revPBE predicts that Zn2P2S6 in C2/m (remark: it relaxed far from the starting structure) has a ΔH_f of -0.38 eV/atom.
LDA predicts that Ga4PSb3 in Cm has a mean density of states in a window of roughly ±0.4 eV centred on E_F of 0.055 states/eV per atom.
r²SCAN gives a neutral Ag interstitial in KAgRuF6 in P312 (27-atom cell) a calculated max. energy gap near E_F of 0.575 eV and a calculated HOMO-LUMO gap of 0.017 eV.
r²SCAN predicts that monoclinic TlCuZn7Be7S16 in Cm, monoclinic has a ΔH_f of -0.94 eV/atom.
r²SCAN gives orthorhombic HfMoAl in Pnma, orthorhombic a Drude plasma frequency of 3.56 eV, a v_F,rms of 4.16 ×10⁵ m/s, an interconnect figure of merit ρλ of 16.7 ×10⁻¹⁶ Ω m², a minimum plasma frequency of 2.69 eV, a plasma frequency along the direction where it is highest of 4.64 eV and an electrical resistivity times electron mean free path (ρ·λ) for transport along the best axis of 9.97 ×10⁻¹⁶ Ω m².
r²SCAN gives triclinic barium tetrapolyphosphate in P1, triclinic a d_NN(P–O) of 1.49 Å and a d_NN(Ba–O) of 2.68 Å.
r²SCAN + SOC predicts that HgGeS in P3m1 (remark: The undoped crystal's own electrons and holes change the coefficient by 10 μV/K or more up to 10¹⁸ per cm³ at 600 K and up to 10¹⁹ at 900 K, and the second set's often at heavier doping and lower temperature too. Those values hang on the gap, and on giving electrons and holes the same relaxation time. r2SCAN usually makes a gap too narrow. HSE06 gives these bands a gap of 0.94 eV) has an intrinsic Seebeck coefficient at 600 K with DOS scattering of -574 μV/K and an intrinsic Seebeck coefficient at 900 K with DOS scattering of -395 μV/K.
LAK gives trigonal SnGeSb in P-3m1, trigonal (remark: doubtful: it includes the strain energy of another functional's geometry) a ΔH_f of 0.15 eV/atom.
r²SCAN gives BaSi in Cmcm a cell volume per atom of 31.6 Å³/atom.
r²SCAN gives monoclinic La3CoGe in P2_1/m, monoclinic a Drude plasma frequency of 2.48 eV, a v_F,rms of 2.73 ×10⁵ m/s, an interconnect figure of merit ρλ of 23.2 ×10⁻¹⁶ Ω m², a minimum plasma frequency of 1.95 eV, a plasma frequency along the direction where it is highest of 3.12 eV and an electrical resistivity times electron mean free path (ρ·λ) for transport along the best axis of 15.8 ×10⁻¹⁶ Ω m².
rev-vdW-DF2 gives HgN6 in P21/c (-0.75% biaxial strain in the (100) plane) a largest N–ligand distance in the first coordination shell of 1.230 Å and a strain perpendicular to the (100) plane of 0.735 %.
r²SCAN+rVV10 gives triclinic RbHg2TcBr8 in P-1, triclinic a ΔH_f of -0.77 eV/atom.
r²SCAN gives the (01-12) facet of rhombohedral barium hexafluorostannate in R-3, rhombohedral (F-terminated, with F beneath) a surface formation energy of 0.44 J/m^2.
r²SCAN gives monoclinic Sn3GeO5 in P2_1, monoclinic a cell volume per atom of 16.5 Å³/atom.
r²SCAN predicts that tetragonal Y2AgGa9 in P4/mmm, tetragonal has a free-carrier plasma energy without interband screening of 5.15 eV, a smallest principal Drude plasma energy ħω_p of 4.02 eV, a first (lowest) plasmon energy of 13.94 eV, a LSPR quality factor −ε′/ε″ (λ = 633 nm) of 0.46, a solar absorptance α_s (opaque) of 27 % and a luminous transmittance of a 10 nm thick film of 10 %.
r²SCAN gives tetragonal SrZnAl3 in I-4m2, tetragonal a reflectance (λ = 450 nm) of 61 %, a reflectance (λ = 550 nm) of 57 %, a reflectance (λ = 633 nm) of 57 % and a reflectance (λ = 650 nm) of 57 %.